Simulation summary

PET-OMat-S (machine-learned potential) run on Co2Pt2Ni3 (space group R-3m) finished: wavenumber of the lowest-lying optical phonon at the Brillouin zone centre (negative if imaginary) = 43.78 cm⁻¹
r2SCAN run on monoclinic AsIn4NP2 (space group Pm) finished: wavenumber of the lowest-lying optical phonon at the Brillouin zone centre (negative if imaginary) = 47.36 cm⁻¹